Simulation summary

## GeAs2S6 (space group R3)
r2SCAN+rVV10 results
magnetic moment: 0.00 μB/formula unit

## SrPbPt2O6 (space group P21/m)
r²SCAN results
magnetic moment: 0.00 μB/formula unit

## monoclinic Ti47ReIn16 (space group Cm)
GGA-PBEsol results
magnetic moment: 0.00 μB/formula unit

## tetragonal Cs3AuCdH4 (space group I4/mcm)
r2SCAN+rVV10 results
magnetic moment: 0.00 μB/formula unit

## Zn2P2S6 (space group C2/m)
GGA-PBEsol results
magnetic moment: 0.00 μB/formula unit

## cubic CuBe4Al (space group F-43m)
r²SCAN results
magnetic moment: 0.00 μB/formula unit

## monoclinic Cu2HgSnTe2Se2 (space group C2)
r2SCAN+rVV10 results
magnetic moment: 0.00 μB/formula unit

## orthorhombic HfNbVTiO8 (space group Pmmm)
GGA-PBE results
remark: another spin order may be lower
magnetic moment: 1.76 μB/formula unit